crystal & symmetry & theory & bulk modulus [GPa] \\
\hline
Fe$_{21}$O$_{23}$ & #1 & r2SCAN+U & 161 \\
ScTi$_2$Pd$_2$In$_3$ & #38 & r2SCAN meta-GGA & 108 \\